{"formula": "3R-MoSe2", "sg": "R3m", "case": "Se on Mo's site", "xc": "r2SCAN+rVV10 with HSE06 band edges", "unpaired electrons (charge +1)": 1, "unpaired electrons (charge 0)": 0.00, "unpaired electrons (charge -1)": 1, "unpaired electrons (charge -2)": 0.00}